DFT results

formula; space group; method; result; measured
Hf2ON2; P1; HSE06; "calculated smallest direct gap 3.31 eV; calculated band gap with SOC 3.15 eV; calculated smallest same-k valence-to-conduction gap with SOC 3.31 eV"; -
NaZnInCl6; P-31c; HSE06; "calculated smallest direct gap 5.15 eV; calculated band gap with SOC 5.10 eV"; -
AcMgGeBr; R-3m; HSE06; "calculated smallest direct gap 1.56 eV; calculated band gap with SOC 1.31 eV; calculated smallest same-k valence-to-conduction gap with SOC 1.56 eV"; -
KGeF3; P2_1/m; r2SCAN+rVV10; calculated smallest direct gap 4.23 eV; -
Li2MoO3(TeO3); P21/c; PBE; calculated smallest direct gap 3.06 eV; -
Tl2SiSe3; P-1; HSE06; "calculated smallest direct gap 2.22 eV; calculated band gap with SOC 1.97 eV"; Tl2SiSe3 (phase not stated): band gap = 2.1 eV
SrO3; Aea2; HSE06; calculated smallest direct gap 4.48 eV; -
YAgCdF6; P4_2nm; HSE06; "calculated smallest direct gap 4.29 eV; calculated band gap with SOC 4.08 eV"; -